Simulation summary

1. MgZrPtCu (No. 216): r2SCAN meta-GGA perceptual lightness L* 73, a* -1, CIE b* 3, CIELAB chroma 3
2. Hf5Ge3(10-10) surface (No. 193): r2SCAN meta-GGA E_vac − EF 4.4 eV
3. YRhSn(0001) surface (No. 189), outermost layer Y3Rh, subsurface Rh2Sn3: r2SCAN meta-GGA E_vac − EF 3.1 eV
4. Sc2In3(100) surface (No. 83), d_slab = 3.5 Å: DFT-LDA E_vac − EF 4.1 eV